First-principles data

Within r2SCAN+rVV10, CrP2S7 (C2, monoclinic) (300 K) is found to have an upper cut-off frequency enclosing 50% of the integrated spectral thermal conductivity κ(ω) for 100 nm grains of 54 1/cm and an upper cut-off frequency enclosing 90% of the integrated spectral thermal conductivity κ(ω) for 100 nm grains of 224 1/cm. Within r2SCAN, VN (I41md, tetragonal) (600 K) is found to have an upper cut-off frequency enclosing 50% of the integrated spectral thermal conductivity κ(ω) for 100 nm grains of 284 1/cm and an upper cut-off frequency enclosing 90% of the integrated spectral thermal conductivity κ(ω) for 100 nm grains of 428 1/cm.